Calculated properties

compound; symmetry; functional; result
Sc2O3; #148; MACE-MPA-0 (machine-learned potential); "unit-cell volume (hexagonal axes) 379.4 Å³; number of formula units Z 6"
Ca2Mg2Zn15; #166; r2SCAN meta-GGA; "unit-cell volume (hexagonal axes, Z = 3) 936.5 Å³; volume per atom 16.43 Å³"